Zn3CdS4 in P63mc / HSE (remark: doubtful: it includes the strain energy of another functional's geometry) / formation energy referenced to the P63mc phases of CdS and ZnS 9.693 meV per atom